Computed values

BaAl2Ge [Cmcm]
functional: r²SCAN
unit cell volume (Z = 4): 407.4 Å³